{"formula": "Pb2HfO4", "sg": "P42/mbc", "case": "gap: HSE06", "xc": "the Bethe-Salpeter equation (on r²SCAN's bands, from HSE06's gap)", "photon energy of the first bright exciton (counted from HSE06's gap) [eV]": 3.19}